First-principles data

filled Ti2Ni-type Cu2Zr4O; r²SCAN; conventional cell volume (112 atoms) 1848 Å³; volume per atom 16.50 Å³
Zn2Sn2TeSSe2 (space group P3m1); rev-vdW-DF2; volume of the unit cell 224.5 Å³; number of formula units Z 1; volume per atom 28.06 Å³
AlCoTaTi (space group Pmmm); PET-OMat-S (machine-learned potential); cell volume V (4 atoms) 59.58 Å³; volume per atom 14.90 Å³
GeSi5 (space group I-4m2); Tersoff (force field); unit cell volume (Z = 2) 245.2 Å³
ScGaO3 (space group Pnma); r²SCAN; conventional cell volume 201.7 Å³; number of atoms in the cell 20
AlNiTi (space group Cmcm); r²SCAN; conventional cell volume (Z = 8) 331.0 Å³
CsRbO2 (space group Imm2); MACE-MPA-0 (machine-learned potential); unit cell volume 207.6 Å³; number of atoms in the cell 8
ReMoSe4 (space group P-6m2); PBE+D3(BJ); unit-cell volume (6 atoms) 116.6 Å³
YNi2Pt3 (space group Cmmm); PBEsol; volume of the unit cell 189.9 Å³; number of atoms in the cell 12
ordered HfSi0.5Ge0.5 (space group Pmmm); r²SCAN; unit cell volume (4 atoms) 73.08 Å³
ZnLi3 (space group I4/mmm); optB88-vdW; unit cell volume 124.7 Å³; number of formula units Z 2; volume per atom 15.58 Å³
VO(PO4) (space group Cc); r²SCAN; volume of the conventional unit cell 426.4 Å³; number of atoms in the cell 28; volume per atom 15.23 Å³
V3TlS5 (space group C2/m); r²SCAN; unit cell volume 690.8 Å³; number of atoms in the cell 36; volume per atom 19.19 Å³
Ag2CdSnTe4 (space group I-42m); r2SCAN+rVV10; unit cell volume (16 atoms) 532.6 Å³; volume per atom 33.29 Å³
CdTe2 (space group Pa-3); r²SCAN; cell volume V 376.6 Å³; number of formula units Z 4
Sr3GeO5 (space group P-43m); r2SCAN+D3(BJ)-ATM; unit-cell volume (Z = 1) 147.9 Å³; volume per atom 16.44 Å³